{"compound": "TiWB4", "space_group": "Immm", "method": "r2SCAN meta-GGA", "ω_p [eV]": 6.89, "root-mean-square Fermi velocity [×10⁵ m/s]": 7.09, "resistivity–mean free path product (ρλ) [×10⁻¹⁶ Ω m²]": 7.67, "lowest Drude plasma frequency [eV]": 6.23, "highest plasma frequency ω_p in any direction [eV]": 7.30, "ρ × λ (best axis) [×10⁻¹⁶ Ω m²]": 6.67}
{"compound": "Ho5In3", "space_group": "I4/mcm", "method": "r2SCAN meta-GGA", "holmium 5d occupation number per atom": 2.0, "Ho 5d-band center vs. E_F (occupied states) [eV]": -1.49, "indium 5s occupation number per atom": 1.1, "In 5s-band center vs. E_F (occupied states) [eV]": -5.67, "indium 5p occupation number per atom": 2.6, "In 5p-band center vs. E_F (occupied states) [eV]": -1.67}
{"compound": "lithium hexachloroniobate", "space_group": "R-3", "system": "point defect Ti_Nb", "method": "r2SCAN+rVV10 with HSE06 band edges", "remark": "The perfect crystal gains by a distortion that a defect or a carrier set off in another calculation, so it is probably unstable at 0 K, and these numbers are for the undistorted form", "(+/0) charge transition level above the VBM [eV]": 0.94, "(+/0) charge transition level below the CBM [eV]": 2.19, "(0/−) charge transition level above the VBM [eV]": 0.94, "(0/−) charge transition level below the CBM [eV]": 2.19}
{"compound": "titanium carbosilicide MAX phase", "method": "DFT (PBEsol)", "formation energy [eV atom⁻¹]": -0.9}
{"compound": "AgAlTe2(101) (I-42d)/SrAgP(0001) (P63/mmc)", "method": "r2SCAN+rVV10", "work of separation W_sep [J/m2]": 1.03, "closest atomic contact across the interface [Å]": 2.51, "interfacial dipole [eV]": 1.84}
{"compound": "BaSr2Au2", "space_group": "P21/m", "method": "r2SCAN meta-GGA", "second-order elastic constant C11 [GPa]": 43.3, "second-order elastic constant C12 [GPa]": 24.4, "second-order elastic constant C13 [GPa]": 16.5, "second-order elastic constant C22 [GPa]": 44.0, "second-order elastic constant C23 [GPa]": 22.9, "second-order elastic constant C33 [GPa]": 42.6}
{"compound": "Ba3Au4Si4", "space_group": "C2/m", "method": "r2SCAN meta-GGA", "L*": 75, "CIELAB a*": 2, "CIE 1976 b* coordinate": 14, "CIELAB chroma C*": 14}
{"compound": "Mg4La2IrRh", "space_group": "Amm2", "method": "DFT (PBEsol)", "K_0 [GPa]": 63}
{"compound": "rhombohedral elemental bismuth", "space_group": "R-3m", "system": "(11-20) plane strained biaxially by +1.6%", "method": "HSE12", "theoretical energy gap [eV]": 0.0, "lab value": "unstrained Bi (R-3m): smallest direct gap 0.01 eV (0 K, L-point gap of a semimetal, indirect band overlap)"}
{"compound": "Nb3Zn3N", "space_group": "Fd-3m", "system": "neutral point defect V_Nb, Nb-rich chemical potentials", "method": "r2SCAN meta-GGA", "formation energy before geometry optimization [eV]": 3.07, "ΔM_net [μB]": 0.0}
{"compound": "Cu2ZnSnSeS3", "space_group": "P1", "system": "electrons", "method": "r2SCAN + SOC", "remark": "The undoped crystal's own electrons and holes change the coefficient by 10 μV/K or more up to 10¹⁸ per cm³ at 600 K and up to 10¹⁹ at 900 K, and the second set's often at heavier doping and lower temperature too. Those values hang on the gap, and on giving electrons and holes the same relaxation time. r2SCAN usually makes a gap too narrow. HSE06 gives these bands a gap of 1.16 eV", "Seebeck coefficient α for a doping density of 1e+18/cm³ at 300 K [uV/K]": -214, "Seebeck coefficient α for a doping density of 1e+19/cm³ at 300 K [uV/K]": -77, "Seebeck coefficient α for a doping density of 1e+20/cm³ at 300 K [uV/K]": -48}
{"compound": "Mg2PtIn8", "space_group": "P4/mmm", "method": "r2SCAN meta-GGA", "average Bader volume per Mg atom [Å^3]": 8.5, "average Bader volume per Pt atom [Å^3]": 25.2, "average Bader volume per In atom [Å^3]": 27.1}
{"compound": "Mg3ZnTe4", "space_group": "Pmm2", "method": "PBEsol+U", "V/N [Å³ per atom]": 32}
{"compound": "NiSn2F6", "space_group": "P-3", "method": "r2SCAN+U+rVV10", "remark": "without LO-TO splitting", "highest Γ-point phonon frequency [cm⁻¹]": 431}
{"compound": "Sr2Mn2O5(010)", "space_group": "Pbam", "system": "outermost layer O, subsurface Sr", "method": "r2SCAN+U", "change in distance of the outermost O atoms from the slab midplane on relaxation [Å]": -0.41}
{"compound": "SrCaHf2O6", "space_group": "Imm2", "method": "HSE06 hybrid DFT", "optical permittivity ε_opt": 3.86, "index of refraction (n)": 1.97, "birefringence Δn": 0.010, "below-bandgap Fresnel reflectance": 0.106, "α_el [Å³ per formula unit]": 15.5}
{"compound": "Ca5Ge3O11", "space_group": "P-1", "system": "point defect Ge_i", "method": "r2SCAN with HSE06 band edges", "remark": "further charges may be stable", "(4+/2+) charge transition level above the VBM [eV]": 1.71, "(4+/2+) charge transition level below the CBM [eV]": 3.48, "(2+/0) charge transition level above the VBM [eV]": 3.14, "(2+/0) charge transition level below the CBM [eV]": 2.05}
{"compound": "Ba2Bi2O2Se3", "space_group": "C2/m", "method": "r2SCAN+rVV10", "second-order elastic constant C46 [GPa]": 5.8}
{"compound": "La2GeMoO8", "space_group": "I-4", "method": "r2SCAN meta-GGA", "remark": "signs depend on the cell's orientation", "41 component of the linear electro-optic tensor r [pm/V]": -3.62, "63 component of the linear electro-optic tensor r [pm/V]": -2.99, "51 component of the linear electro-optic tensor r [pm/V]": -0.60, "13 component of the linear electro-optic tensor r [pm/V]": -0.37}
{"compound": "In4Al2N5P", "space_group": "P3m1", "method": "r2SCAN+SOC", "V/N [Å³ per atom]": 15}
{"compound": "AuAl6Si2", "space_group": "P-62m", "method": "HISS", "theoretical energy gap [eV]": 0.0}
{"compound": "GdBi2O4I", "space_group": "P4/mmm", "method": "r2SCAN meta-GGA", "nearest-neighbour Bi–O distance [Å]": 2.24, "nearest-neighbour Gd–O distance [Å]": 2.42, "nearest-neighbour Bi–I distance [Å]": 3.65}
{"compound": "HfNb5Mo4", "space_group": "R-3m", "method": "r2SCAN meta-GGA", "formation energy [eV atom⁻¹]": -0.1}
{"compound": "Ca3AgBi3", "space_group": "C2/m", "method": "r2SCAN+rVV10", "V/N [Å³ per atom]": 30}
{"compound": "CaF2-type uranium dinitride", "system": "mobile holes (h⁺)", "method": "r2SCAN + SOC", "remark": "The undoped crystal's own electrons and holes change the coefficient by 10 μV/K or more up to 10¹⁸ per cm³ at 600 K and up to 10²⁰ at 900 K, and the second set's often at heavier doping and lower temperature too. Those values hang on the gap, and on giving electrons and holes the same relaxation time. r2SCAN usually makes a gap too narrow. HSE06 gives these bands a gap of 1.35 eV", "Seebeck coefficient α for a doping density of 1e+18/cm³ at 300 K [uV/K]": 717, "Seebeck coefficient α for a doping density of 1e+19/cm³ at 300 K [uV/K]": 519, "Seebeck coefficient α for a doping density of 1e+20/cm³ at 300 K [uV/K]": 323, "Seebeck coefficient α for a doping density of 1e+21/cm³ at 300 K [uV/K]": 144}
{"compound": "Ca2Cu3In5", "space_group": "Cmc21", "method": "r2SCAN meta-GGA", "mean Bader effective charge Q_B of Ca [e]": 1.35, "mean Bader effective charge Q_B of Cu [e]": -0.61, "mean Bader effective charge Q_B of In [e]": -0.17}
{"compound": "amorphous (Al2O3)0.586(B2O3)0.216(GeO2)0.198", "method": "r2SCAN meta-GGA", "remark": "a learned potential made the glass", "ε(0)": 7.262}
{"compound": "SrGaB2O6", "space_group": "R-3", "system": "+1% (0001) biaxial strain, out-of-plane dimension fixed", "method": "r2SCAN meta-GGA", "remark": "without LO-TO splitting", "highest Γ-point phonon frequency [cm⁻¹]": 1218}
{"compound": "CuTi2O2(PO4)2(001)", "space_group": "P21/c", "system": "outermost layer Ti, subsurface O", "method": "r2SCAN meta-GGA", "theoretical surface bandgap E_g [eV]": 1.49}
{"compound": "Ba6SnNb4O18", "space_group": "R-3m", "system": "(10-17) surface, ending in BaO over O and Ba, from the bulk band edges", "method": "r2SCAN meta-GGA", "surface EA [eV]": 1.5}
{"compound": "AlPaVO6", "space_group": "P312", "method": "r2SCAN meta-GGA", "N_v at 300 K [per cm³]": 1.5e+20, "energy separation to the next valence band of the same spin [eV]": 0.02, "energy separation between the spin-up and spin-down valence-band maxima [eV]": 1.82}
{"compound": "CaSnTeO6", "space_group": "P312", "system": "uniaxial [1-100] strain of +3%", "method": "SG4", "V/N [Å³ per atom]": 14}